Calculated properties

P-6m2 tantalum nitride (10-10)/P-4m2 Si3Ge(210) [diamond structure (310)] | r2SCAN+rVV10 | closest atomic contact across the interface 1.80 Å | interface dipole barrier 0.74 eV
Pnma Cd2GeAs4(100)/Fd-3m silicon(111) | r2SCAN+rVV10 | closest atomic contact across the interface 2.37 Å
Fm-3m holmium monotelluride (100)/P3121 boron oxide (01-11) | r2SCAN+rVV10 | closest atomic contact across the interface 2.31 Å | interface dipole barrier 0.379 eV
Pnma IrGe(001)/Pna21 cadmium diphosphide (100) | r2SCAN+rVV10 | closest atomic contact across the interface 2.38 Å | interface dipole barrier 0.80 eV
P-3m1 silver subfluoride (01-11)/I4/mcm cesium azide (112) | r2SCAN+rVV10 | closest atomic contact across the interface 2.34 Å | interface dipole barrier 1.63 eV
C2/m niobium diarsenide (20-1)/P63/mmc indium monoselenide (0001) | r2SCAN+rVV10 | closest atomic contact across the interface 3.16 Å | interface dipole barrier 0.196 eV
R-3c Al6Ge5(10-11) on Pbcn MgNb2O6(100) | r2SCAN+rVV10 | closest atomic contact across the interface 1.78 Å | interface dipole barrier 2.15 eV
P42/mnm ruthenium dioxide (110)/Fm-3m lithium bromide (100) | r2SCAN+rVV10 | closest atomic contact across the interface 1.90 Å | interface dipole barrier 0.212 eV